Simulation summary

Formula  Space group  Case  Functional  Result  lab value
Si3C5  -  two-dimensional (2D) nanosheet  CHGNet 0.3.0 (machine-learned potential)  in-plane ⟨Y_2D⟩ 94.02 N/m  -
cubic BaF2  Fm-3m  -2.4% uniaxial strain along [001]  PBEsol  calculated energy gap 6.7 eV  unstrained BaF2 (Fm-3m): band gap = 10.5 eV
orthorhombic Hg3IBr5  No. 36  -  r2SCAN+rVV10  density ρ 6.32 g/cm³  -
orthorhombic VTa3C4  No. 65  -  PBEsol  lowest Γ-point phonon frequency excluding acoustic modes (imaginary reported as negative) 67.45 cm-1  -